First-principles data

* AuLa₂ (space group No. 36): r2SCAN volume of the conventional unit cell 384.1 Å³, number of formula units Z 4
* LiS (space group No. 69): vdW-DF3-opt1 cell volume 328.6 Å³, number of atoms in the cell 16
* Hf2MoC3 (space group P-3m1): r2SCAN cell volume 70.02 Å³, number of formula units Z 1
* LiOsO4 (space group C2/m): r2SCAN+rVV10 unit cell volume (Z = 4) 253.2 Å³, volume per atom 10.55 Å³
* TlSrPb3V3O12 (space group P-1): r2SCAN unit cell volume 680.0 Å³, number of atoms in the cell 40, volume per atom 17.00 Å³
* VMnFeSi (space group P4/nmm): PBE unit cell volume (Z = 2) 89.04 Å³
* CoTi₃S₆ (space group No. 148): r2SCAN cell volume (hexagonal axes, 30 atoms) 495.1 Å³, volume per atom 16.50 Å³
* CrScC₂ (space group No. 194): PBE conventional cell volume 82.56 Å³, number of formula units Z 2, volume per atom 10.32 Å³
* Hf₄CN (space group No. 119): PET-OMAD-S (machine-learned potential) unit-cell volume 189.7 Å³, number of formula units Z 2, volume per atom 15.81 Å³
* InGa2BN4 (space group P-4m2): r2SCAN volume of the conventional unit cell (Z = 1) 86.24 Å³
* Ni3Cu (space group I4/mmm): SevenNet-l3i5 (machine-learned potential) unit cell volume (8 atoms) 87.99 Å³, volume per atom 11.00 Å³
* CO2 (space group C2/c): PBE unit cell volume 191.4 Å³, number of formula units Z 8
* AgTeO3 (space group P21/m): r2SCAN cell volume (20 atoms) 276.6 Å³
* ScS₄ (space group No. 124): r2SCAN unit cell volume (10 atoms) 202.2 Å³
* rutile SnO₂: PET-MAD-S 1.6+D3(BJ) (machine-learned potential) unit cell volume 71.99 Å³, number of atoms in the cell 6
* antiperovskite Ca₃NSb: PBEsol unit-cell volume (Z = 1) 110.7 Å³, volume per atom 22.13 Å³
* SnZn₂Se₂S₂ (space group No. 3): HSE06 unit cell volume 169.4 Å³, number of atoms in the cell 7
* Nb5N6 (space group P63/mcm): r2SCAN unit cell volume (Z = 2) 244.6 Å³
* HgPdCs₂Br₆ (space group No. 139): r2SCAN cell volume 696.3 Å³, number of formula units Z 2
* Sn₂GeC₂ (space group No. 160): MACE-MPA-0 (machine-learned potential) unit-cell volume (hexagonal axes) 510.7 Å³, number of atoms in the cell 30
* Al₂Pd (space group No. 225): MACE-MPA-0 (machine-learned potential) volume of the unit cell 208.1 Å³, number of formula units Z 4
* VNbRb₂O₆ (space group No. 12): r2SCAN cell volume V (40 atoms) 687.2 Å³
* BeMgZn2Te4 (space group P-42m): r2SCAN volume of the unit cell 226.0 Å³, number of formula units Z 1
* LaOBr (space group P4/nmm): vdW-DF3-opt2 volume of the conventional unit cell 125.9 Å³, number of formula units Z 2, volume per atom 20.99 Å³
* Ti₇HfN₈ (space group No. 225): r2SCAN cell volume (64 atoms) 625.9 Å³
* Ti2Ge (space group P63/mmc): PBEsol unit cell volume (6 atoms) 91.31 Å³
* Pt₁₀SeS₇ (space group No. 1): SevenNet-0 (machine-learned potential) unit cell volume 312.5 Å³, number of formula units Z 1
* ZnRh₄NbMg₄ (space group No. 65): r2SCAN unit-cell volume (20 atoms) 319.2 Å³, volume per atom 15.96 Å³
* ZnCs₂Ge₃S₈ (space group No. 14): HSE06 (remark: it relaxed far from the starting structure) volume of the unit cell 1698 Å³, number of formula units Z 4
* Au₃SbSe₄ (space group No. 121): r2SCAN unit-cell volume 431.7 Å³, number of formula units Z 2
* U₃Si (space group No. 225): PBE unit cell volume 301.6 Å³, number of atoms in the cell 16
* BeGeAs2 (space group I-42d): PET-OMAD-S (machine-learned potential) unit-cell volume (Z = 4) 313.7 Å³